{"formula": "tetragonal tungsten silicide", "xc": "revPBE", "conventional cell volume (6 atoms) [Å³]": 82.74}
{"formula": "CuPdO2", "sg": "Pmmm, orthorhombic", "xc": "r2SCAN", "conventional cell volume (16 atoms) [Å³]": 186.4, "volume per atom [Å³]": 11.65}
{"formula": "Na2Pa2O5Cl2", "sg": "I4/mmm, tetragonal", "xc": "r2SCAN", "cell volume [Å³]": 432.1, "number of atoms in the cell": 22}
{"formula": "Sr6CN2Se", "sg": "P4/mmm, tetragonal", "xc": "PBEsol", "unit-cell volume (Z = 1) [Å³]": 248.3, "volume per atom [Å³]": 24.83}
{"formula": "GdScO3", "sg": "Pnma", "xc": "MACE-MPA-0+D3(BJ) (machine-learned potential)", "unit-cell volume [Å³]": 249.4, "number of formula units Z": 4}
{"formula": "LaRu2P2", "sg": "I4/mmm, tetragonal", "xc": "PBE", "unit cell volume (10 atoms) [Å³]": 179.0}
{"formula": "LiAl7As6S2", "sg": "P-4m2, tetragonal", "xc": "r2SCAN+rVV10", "conventional cell volume [Å³]": 350.4, "number of formula units Z": 1}
{"formula": "Zr2W3N5", "sg": "I4/mmm, tetragonal", "xc": "PET-OMat-S (machine-learned potential)", "cell volume V [Å³]": 221.3, "number of formula units Z": 2, "volume per atom [Å³]": 11.07}
{"formula": "Ca2MoRe2O12", "sg": "C2/c, monoclinic", "xc": "r2SCAN", "unit cell volume (68 atoms) [Å³]": 971.0, "volume per atom [Å³]": 14.28}
{"formula": "AgAuSn8", "sg": "P2/c", "xc": "PBEsol", "conventional cell volume (Z = 2) [Å³]": 498.9}
{"formula": "AgCu3In", "sg": "P-1, triclinic", "xc": "PET-OMat-S (machine-learned potential)", "unit cell volume [Å³]": 153.2, "number of atoms in the cell": 10}
{"formula": "CaZrCl6", "sg": "C2/m, monoclinic", "xc": "r2SCAN+rVV10", "volume of the conventional unit cell (16 atoms) [Å³]": 435.4, "volume per atom [Å³]": 27.21}